Simulation summary

Calculations on CaSeO4 (P6_222, hexagonal) with MACE-MPA-0 (machine-learned potential) yield a unit-cell volume of 309.6 Å³, a number of formula units Z of 3 and a volume per atom of 17.20 Å³.